NbMoSn2S8 in Pmm2, neutral niobium on the tin site (site 2 of 2), supercell of 24 atoms by MS0 -> mean density of states in a window of roughly ±0.4 eV centred on E_F 0.374 states/eV per atom
Cu2AsTe4 in P-42m by r²SCAN+rVV10 -> 450 nm reflectance 32 %, 550 nm reflectance 38 %, 633 nm reflectance 40 %, 650 nm reflectance 40 %